Calculated properties

Crystal	Space group	System	Method	Remark	Calculated cell absorber Eg [eV]
TeS7	P21/c	light: 450, lifetime: 1, gap: HSE06, bands: semilocal, shift: -0.3	HSE06, with r2SCAN's spin-orbit correction and a shift set by hand	with an input set by hand	2.24